r²SCAN+U and HSE06 predicts that Bi2FeAlO6 (space group R3) has an elastic stiffness constant C15 of -6.2 GPa.
r2SCAN meta-GGA predicts that ScAu8Al2 (space group C2/m) has a bandgap calculated with spin–orbit coupling (SOC) of 0.00 eV.
r²SCAN+rVV10 with HSE06 band edges gives monoclinic xenon tetrafluoride (10-2) grown on cubic magnesium aluminate (110) a valence band lineup (XeF4 measured from MgAl2O4) of -0.374 eV and a conduction band lineup (XeF4 measured from MgAl2O4) of -3.00 eV.
r2SCAN meta-GGA gives Rb2TlPaF8 (space group I-4m2) a nearest-neighbour Pa–F distance of 2.22 Å, a nearest-neighbour Rb–F distance of 2.83 Å and a nearest-neighbour Tl–F distance of 2.83 Å.